r²SCAN+rVV10 gives CsVAt3 [P6_3/mmc, No. 194] a convex hull distance ΔE_hull of 0.0 meV atom⁻¹, a mass density of 6.57 g cm⁻³ and a SOC-corrected formation energy of -0.884 eV atom⁻¹.
r²SCAN + spin-orbit coupling predicts that free holes in MgHgSn2P4 [I-4, No. 82] (remark: The undoped crystal's own electrons and holes change the coefficient by 10 μV/K or more up to 10¹⁸ per cm³ at 900 K, and the second set's often at heavier doping and lower temperature too. Those values hang on the gap, and on giving electrons and holes the same relaxation time. r2SCAN usually makes a gap too narrow. HSE06 gives these bands a gap of 1.33 eV) has a Seebeck coefficient S at T = 600 K and doping concentration 1e+18 cm⁻³ of 653 μV K⁻¹, a Seebeck coefficient S at T = 600 K and doping concentration 1e+19 cm⁻³ of 455 μV K⁻¹, a Seebeck coefficient S at T = 600 K and doping concentration 1e+20 cm⁻³ of 264 μV K⁻¹ and a Seebeck coefficient S at T = 600 K and doping concentration 1e+21 cm⁻³ of 104 μV K⁻¹.
DFT (r2SCAN) gives Ca2NiO4 [I4/mmm, No. 139] (no spin) a volume of 11.4 Å³/atom.
hybrid DFT (HSE06) predicts that RhAs3 [Im-3, No. 204] has a compression modulus of 135 GPa. When RhAs3 (Im-3) is measured, the bulk modulus is 130 GPa (skutterudite).
DFT (r2SCAN) predicts that Li2O2 [P-6m2, No. 187] has a Li root mean square displacement (1D RMSD) at 0 K of 0.084 Å and an O root mean square displacement (1D RMSD) at 0 K of 0.061 Å.
DFT (r2SCAN) gives Mg5In6Sn [Immm, No. 71] a D(EF) of 0.38 per eV per atom.
r²SCAN+rVV10 with HSE06 band edges gives F(Se) in Bi2Se2S [R3m, No. 160] (site 3a at 0 0 0.39, in the growth that favours it most) a defect formation energy ΔHD,q (q = +1, EF = EV) of -0.16 eV and a defect formation energy ΔHD,q (q = 0, EF = EV) of 0.95 eV.
r²SCAN with HSE06 band edges predicts that O(i) in Hf3TiO8 [P-1, No. 2] has a number of unpaired spins in charge state +2 of 0.00, a number of unpaired spins in charge state +1 of 1, a number of unpaired spins in charge state 0 of 0.00 and a number of unpaired spins in charge state -2 of 0.00.
DFT (r2SCAN) predicts that Zn5Ga2Al12 [Immm] has a wavelength of the reflectance dip of 690 nm and a R_min at the reflectivity dip of 75 %.
r²SCAN+D3(BJ)-ATM gives HfZrB4 [P6/mmm] (-3% biaxial strain in the (10-10) plane, other dimensions held) an electronic DOS in a window of about ±0.2 eV centered on the Fermi energy of 0.094 states/eV per atom, a strain energy of 40.03 meV atom⁻¹ and a mean in-plane stress σ∥ (positive = tensile) of -22.89 GPa.
DFT (r2SCAN) gives Sc2BiO [P4/nmm, No. 129] a mean Bader charge on scandium atoms of 1.62 e, a mean Bader charge on bismuth atoms of -1.73 e and a mean Bader charge on oxygen atoms of -1.52 e.
hybrid DFT (HSE06) predicts that Al2Ga3N3As2 [C2, No. 5] has an E_form of -0.53 eV atom⁻¹.